PtIrTe4 (space group P2/m) by r2SCAN+rVV10 -> ⟨V_Bader⟩(Pt) 21.1 Å^3, ⟨V_Bader⟩(Ir) 20.3 Å^3, ⟨V_Bader⟩(Te) 26.6 Å^3
RaSb2Cl12 (space group P1) by r2SCAN+rVV10 -> ⟨V_Bader⟩(Ra) 31.2 Å^3, ⟨V_Bader⟩(Sb) 12.3 Å^3, ⟨V_Bader⟩(Cl) 29.2 Å^3
Zr2FeZn (space group P4/mmm) by r²SCAN -> ⟨V_Bader⟩(Zr) 15.7 Å^3, ⟨V_Bader⟩(Fe) 19.0 Å^3, ⟨V_Bader⟩(Zn) 20.1 Å^3
C16H12O9 (space group P-1) by r2SCAN+rVV10 -> ⟨V_Bader⟩(C) 8.9 Å^3, ⟨V_Bader⟩(H) 3.8 Å^3, ⟨V_Bader⟩(O) 17.2 Å^3
Na5NpO6 (space group C2/m) by r²SCAN -> ⟨V_Bader⟩(Na) 8.1 Å^3, ⟨V_Bader⟩(Np) 13.2 Å^3, ⟨V_Bader⟩(O) 16.7 Å^3
SiO2 (silica) (space group I-4) by r²SCAN -> ⟨V_Bader⟩(Si) 2.7 Å^3, ⟨V_Bader⟩(O) 18.7 Å^3
InUCl6 (space group R-3) by r2SCAN+U -> ⟨V_Bader⟩(In) 31.2 Å^3, ⟨V_Bader⟩(U) 17.4 Å^3, ⟨V_Bader⟩(Cl) 34.4 Å^3
HgPd3O6 (space group Cmmm) by r²SCAN -> ⟨V_Bader⟩(Hg) 16.4 Å^3, ⟨V_Bader⟩(Pd) 12.7 Å^3, ⟨V_Bader⟩(O) 10.4 Å^3
Rh4GaAs (space group Pmc21) by r²SCAN -> ⟨V_Bader⟩(Rh) 15.0 Å^3, ⟨V_Bader⟩(Ga) 10.8 Å^3, ⟨V_Bader⟩(As) 12.9 Å^3
ZnAlCrS4 (space group Imma) by r²SCAN -> ⟨V_Bader⟩(Zn) 13.3 Å^3, ⟨V_Bader⟩(Al) 4.5 Å^3, ⟨V_Bader⟩(Cr) 9.6 Å^3, ⟨V_Bader⟩(S) 24.4 Å^3
TaRuRhIr (space group Pmmm) by r²SCAN -> ⟨V_Bader⟩(Ta) 11.8 Å^3, ⟨V_Bader⟩(Ru) 14.6 Å^3, ⟨V_Bader⟩(Rh) 14.8 Å^3, ⟨V_Bader⟩(Ir) 17.1 Å^3
LiBaNpN3 (space group Cmcm) by r²SCAN -> ⟨V_Bader⟩(Li) 2.6 Å^3, ⟨V_Bader⟩(Ba) 24.4 Å^3, ⟨V_Bader⟩(Np) 15.5 Å^3, ⟨V_Bader⟩(N) 15.5 Å^3
MgGa2Br2Cl6 (space group P-3) by r2SCAN+rVV10 -> ⟨V_Bader⟩(Mg) 5.6 Å^3, ⟨V_Bader⟩(Ga) 11.6 Å^3, ⟨V_Bader⟩(Br) 42.1 Å^3, ⟨V_Bader⟩(Cl) 30.3 Å^3
C6H4Br2ClN (space group P21/c) by r2SCAN+rVV10 -> ⟨V_Bader⟩(C) 9.7 Å^3, ⟨V_Bader⟩(H) 4.9 Å^3, ⟨V_Bader⟩(N) 15.3 Å^3, ⟨V_Bader⟩(Br) 33.3 Å^3, ⟨V_Bader⟩(Cl) 28.8 Å^3
La2PtP2 (space group P63/mmc) by r²SCAN -> ⟨V_Bader⟩(La) 21.6 Å^3, ⟨V_Bader⟩(Pt) 22.9 Å^3, ⟨V_Bader⟩(P) 26.6 Å^3
Mg4FeO5 (space group P-1) by r2SCAN+U -> ⟨V_Bader⟩(Mg) 4.5 Å^3, ⟨V_Bader⟩(Fe) 9.0 Å^3, ⟨V_Bader⟩(O) 13.6 Å^3
C4H10N2O10Zn (space group C2/c) by r2SCAN+rVV10 -> ⟨V_Bader⟩(N) 6.1 Å^3, ⟨V_Bader⟩(H) 4.3 Å^3, ⟨V_Bader⟩(Zn) 8.7 Å^3, ⟨V_Bader⟩(C) 6.8 Å^3, ⟨V_Bader⟩(O) 14.3 Å^3
Gd3MnI3 (space group P21/m) by r2SCAN+rVV10 -> ⟨V_Bader⟩(Gd) 22.2 Å^3, ⟨V_Bader⟩(Mn) 26.7 Å^3, ⟨V_Bader⟩(I) 44.7 Å^3
Mg6Pd2Cu (space group P-3m1) by r²SCAN -> ⟨V_Bader⟩(Mg) 7.0 Å^3, ⟨V_Bader⟩(Pd) 44.0 Å^3, ⟨V_Bader⟩(Cu) 26.2 Å^3
double perovskite Ba2LuNbO6 by r²SCAN -> ⟨V_Bader⟩(Ba) 22.6 Å^3, ⟨V_Bader⟩(Lu) 11.3 Å^3, ⟨V_Bader⟩(Nb) 8.8 Å^3, ⟨V_Bader⟩(O) 13.7 Å^3
Li6CaI8 (space group Fm-3m) by r2SCAN+rVV10 -> ⟨V_Bader⟩(Li) 4.3 Å^3, ⟨V_Bader⟩(Ca) 13.9 Å^3, ⟨V_Bader⟩(I) 49.8 Å^3
SrLa2Au (space group P4mm) by r²SCAN -> ⟨V_Bader⟩(Sr) 25.2 Å^3, ⟨V_Bader⟩(La) 39.4 Å^3, ⟨V_Bader⟩(Au) 37.4 Å^3
HfSnS4 (space group C2/m) by r2SCAN+rVV10 -> ⟨V_Bader⟩(Hf) 12.1 Å^3, ⟨V_Bader⟩(Sn) 14.3 Å^3, ⟨V_Bader⟩(S) 27.8 Å^3
Ru2Zn3Sn2 (space group Pnma) by r²SCAN -> ⟨V_Bader⟩(Ru) 18.2 Å^3, ⟨V_Bader⟩(Zn) 13.2 Å^3, ⟨V_Bader⟩(Sn) 20.5 Å^3
Cu9Ga2Ge (space group P4/mmm) by r²SCAN -> ⟨V_Bader⟩(Cu) 11.8 Å^3, ⟨V_Bader⟩(Ga) 12.8 Å^3, ⟨V_Bader⟩(Ge) 14.8 Å^3
Sc2Co3Zn (space group P63/mmc) by r²SCAN -> ⟨V_Bader⟩(Sc) 11.1 Å^3, ⟨V_Bader⟩(Co) 16.1 Å^3, ⟨V_Bader⟩(Zn) 15.9 Å^3
Ca2CuGe3 (space group Pmm2) by r²SCAN -> ⟨V_Bader⟩(Ca) 14.5 Å^3, ⟨V_Bader⟩(Cu) 19.9 Å^3, ⟨V_Bader⟩(Ge) 26.8 Å^3
Ta10Ge6C (space group P-31m) by r²SCAN -> ⟨V_Bader⟩(Ta) 14.8 Å^3, ⟨V_Bader⟩(Ge) 17.8 Å^3, ⟨V_Bader⟩(C) 11.5 Å^3
TlPrP2Se6 (space group P21/c) by r2SCAN+rVV10 -> ⟨V_Bader⟩(Tl) 30.3 Å^3, ⟨V_Bader⟩(Pr) 20.8 Å^3, ⟨V_Bader⟩(P) 14.6 Å^3, ⟨V_Bader⟩(Se) 30.9 Å^3
BaBi2Te4 (space group Cmcm) by r2SCAN+rVV10 -> ⟨V_Bader⟩(Ba) 29.4 Å^3, ⟨V_Bader⟩(Bi) 26.6 Å^3, ⟨V_Bader⟩(Te) 44.2 Å^3
Ba3Ta5O15 (space group P4/mbm) by r²SCAN -> ⟨V_Bader⟩(Ba) 22.4 Å^3, ⟨V_Bader⟩(Ta) 9.2 Å^3, ⟨V_Bader⟩(O) 13.6 Å^3
MgInAlO4 (space group P4122) by r²SCAN -> ⟨V_Bader⟩(Mg) 4.5 Å^3, ⟨V_Bader⟩(In) 11.0 Å^3, ⟨V_Bader⟩(Al) 3.8 Å^3, ⟨V_Bader⟩(O) 14.1 Å^3